First-principles data

r2SCAN run on La-Pd-Ag compound LaPdAg2 [Cmcm] finished: plasma frequency = 3.7 eV, rms Fermi velocity = 0.53 ×10⁶ m/s, D(EF) including both spins = 0.39 per eV per atom, electron–phonon coupling constant λ = 0.29, λtr = 0.29, phonon energy ħω where cumulative λtr(ω) reaches λtr/2 = 9.0 meV